First-principles data

crystal; space group; system; measured; functional; remark; result
MgIn2F4; C2/c, No. 15; -; -; DFT-r2SCAN; -; "hole mass (at 30° from [10−1]) 0.29 m_e; hole mass (along b) 1.7 m_e; hole mass (at 6° from [101]) 2.4 m_e"
C10H8ClMnN3O2; P-1, No. 2; -; -; r2SCAN+rVV10; -; "Neel temperature 2.6 K; mean field temperature 16 K; Curie Weiss temperature -16 K"
ZrFe4Cu; F-43m, No. 216; -; -; DFT-r2SCAN; -; "absorption of a small sphere in water (400 to 700 nm) 16 μm²/μm³; absorption of a small sphere in water (700 to 1350 nm) 4.0 μm²/μm³"
BaHI3O9; P2_1/c, No. 14; point defect Ba_i, assuming phase equilibrium with the bulk decomposition products; -; r2SCAN with HSE06 band edges; further charges may be stable; "formation energy with Fermi level at valence band top (charge +1) 3.11 eV; formation energy with Fermi level at valence band top (charge 0) 4.96 eV"
Sr2Pd3P3; Immm, No. 71; free holes; -; r2SCAN + spin-orbit coupling; The undoped crystal's own electrons and holes change the coefficient by 10 μV/K or more up to 10²¹ per cm³ at 300 K, up to 10²¹ at 600 K and up to 10²¹ at 900 K, and the second set's often at heavier doping and lower temperature too. Those values, of which some even have their sign reversed, hang on the overlap, and on giving electrons and holes the same relaxation time. r2SCAN can close a real gap; "Seebeck coefficient at 900 K (doping 1e+18 per cm³) -2 μV/K; Seebeck coefficient at 900 K (doping 1e+19 per cm³) -2 μV/K; Seebeck coefficient at 900 K (doping 1e+20 per cm³) -2 μV/K"
Ca2Nb2O7; Cc, No. 9; -; Ca2Nb2O7 (phase not stated): density = 4.39 g/cm³; r2SCANh; -; "calculated least direct gap 2.91 eV; density 4.44 g/cm³; energy above competing phases 38 meV/atom"
Tl3Zn2Cl2F5; I4/mmm, No. 139; -; -; r2SCAN+rVV10 shifted to the HSE06 gap; -; "onset of direct absorption at 1 per μm 4.03 eV; calculated onset above band gap 0.35 eV; onset of direct absorption at 10 per μm 4.87 eV; direct absorption at 589 nm 0.00 per μm; efficiency of an ideal solar cell 0.5 μm thick by direct absorption 0.0 %"
L10 MnPd; P4/mmm, No. 123; -; -; DFT-r2SCAN; -; "vibrational free energy (50 K) 30 meV/atom; vibrational free energy (100 K) 27 meV/atom; vibrational free energy (200 K) 9 meV/atom; vibrational free energy (298 K) -20 meV/atom; vibrational free energy (600 K) -153 meV/atom; vibrational free energy (1000 K) -388 meV/atom"
BaGaSnH; P3m1, No. 156; point defect La_Ba, assuming phase equilibrium with the bulk decomposition products; -; r2SCAN with HSE06 band edges; -; "formation energy with Fermi level at valence band top (charge +1) 0.21 eV; formation energy with Fermi level at valence band top (charge 0) 1.03 eV"
TiCr5; C2/m, No. 12; -; -; DFT-r2SCAN; without LO-TO splitting; highest zone-center phonon frequency 364 cm-1
Mg2Pd3Al; P-3m1; -; -; DFT-r2SCAN; metallic, and in good metals electrons carry most of the heat; "bulk over shear modulus 3.10; longitudinal sound speed 4.96 km/s; transverse sound speed 2.36 km/s; mean sound speed 2.65 km/s; Debye temperature 319 K; minimum lattice thermal conductivity 0.88 W/(m K)"
SmRhO3; Pnma; at 600 K; -; DFT-r2SCAN; -; "frequency below which heat is carried (50%) 72 cm-1; frequency below which heat is carried (90%) 236 cm-1"